Simulation summary

InAl₅P₆ (P3m1, no. 156); r2SCAN meta-GGA (remark: doubtful); phonon thermal conductivity along the c-axis at 300 K 15.52 W m⁻¹ K⁻¹
CdHgTe2 (P-4m2); GGA-PBEsol (remark: doubtful); phonon thermal conductivity along the c-axis at 300 K 1.891 W m⁻¹ K⁻¹
In₄AlAs₄Sb (R3m, no. 160); r2SCAN meta-GGA (remark: doubtful: two programs disagree under PBEsol); phonon thermal conductivity along the c-axis at 300 K 8.264 W m⁻¹ K⁻¹